1. BiInO4 (space group P2/c): r2SCAN meta-GGA quadrupole coupling size (In) 81.6 MHz, highest NQR line (In) 13.2 MHz
2. YbAsS (space group Pnma): r2SCAN meta-GGA mean Bader charge (Yb) 1.72 e, mean Bader charge (As) -0.35 e, mean Bader charge (S) -1.37 e
3. Rb2Tl2Te2S (space group C2/m): r2SCAN+rVV10 field gradient Vzz (Rb) 4.82 ×10²¹ V/m², field gradient's asymmetry (Rb) 0.17, quadrupole coupling size (Rb) 15.6 MHz, highest NQR line (Rb) 7.81 MHz, field gradient Vzz (Tl) -16.2 ×10²¹ V/m², field gradient's asymmetry (Tl) 0.83
4. RaCuP2O7 (space group P-1): HSE06 hybrid DFT sizes of the largest moments within atomic spheres (Cu) 0.79 μB
5. amorphous O66.67Si33.33, silicon-site lutetium, mean over sites: r2SCAN meta-GGA (remark: the same calculation in HSE06 failed its lab check; a learned potential made the glass) transition level above valence band (0/-1) 1.30 eV
6. Rb2KNpSe4 (space group P2/m): r2SCAN+rVV10 sizes of spin moments (with spin-orbit coupling, Np) 2.44 μB, sizes of spin moments (with spin-orbit coupling, Se) 0.12 μB
7. MgCdSeS (space group P3m1), at 300 K: r2SCAN+rVV10 lattice thermal conductivity within one 100 nm grain (a) 6.5 W/(m K), lattice thermal conductivity within one 100 nm grain (b) 6.5 W/(m K), lattice thermal conductivity within one 100 nm grain (c) 3.3 W/(m K)
8. BaPbO3 (space group Imma): r2SCAN with spin–orbit coupling (remark: The undoped crystal's own electrons and holes change the coefficient by 10 μV/K or more up to 10¹⁸ per cm³ at 300 K, up to 10²⁰ at 600 K and up to 10²⁰ at 900 K, and the second set's often at heavier doping and lower temperature too. Those values, of which some even have their sign reversed, hang on the gap, and on giving electrons and holes the same relaxation time. r2SCAN usually makes a gap too narrow. HSE06 gives these bands a gap of 0.49 eV) undoped Seebeck coefficient with scattering by density of states (300 K) -446 μV/K, undoped Seebeck coefficient with scattering by density of states (600 K) -266 μV/K, undoped Seebeck coefficient with scattering by density of states (900 K) -205 μV/K
9. Nb3V2Cr (space group Cmmm): r2SCAN meta-GGA longest distance from Nb to its first shell of neighbours 3.219 Å
10. La4Mg (space group I4/mmm): r2SCAN meta-GGA net moment 0.1 μB/atom
11. Na2TcF6 (space group P-3m1): HSE06 hybrid DFT calculated least direct gap 4.44 eV
12. BiSb (space group Pmma): r2SCAN+rVV10 width of hyperbolic range 0.29 eV, mean interband ε2 from 800 to 2500 nm 70
13. BN (space group P-6m2): r2SCAN+rVV10 and r2SCAN largest longitudinal e 0.35 C/m², largest longitudinal d 0.5 pC/N, largest shear d 1.0 pC/N, size of hydrostatic d 0.0 pC/N, largest longitudinal g 8.7 mV m/N, largest thickness coupling k2 0.2 %
14. Mg3Pd3AgZn2 (space group P-62m): r2SCAN meta-GGA plasma frequency 5.88 eV, rms Fermi velocity 8.22 ×10⁵ m/s, resistivity times mean free path 12.9 ×10⁻¹⁶ Ω m², lowest plasma frequency 5.51 eV, highest plasma frequency 6.06 eV, resistivity times mean free path along best axis 12.1 ×10⁻¹⁶ Ω m²
15. Ga3AlP2As2 (space group Pmm2): DFT (PBEsol) volume 21 Å³/atom
16. TlIn5S8 (space group Cm): r2SCAN meta-GGA electrons per atom (filled shells, S 3p) 4.6, band centre from the valence band top (filled shells, S 3p) -1.95 eV